Computed values

| formula | symmetry | functional | result |
|---|---|---|---|
| Cu₂Al | Cmmm | PET-OMAD-S (machine-learned potential) | unit-cell volume 147.6 Å³; number of atoms in the cell 12 |
| TaRu3Al2 | P4/mmm | DFT-PBEsol | cell volume (Z = 1) 84.16 Å³ |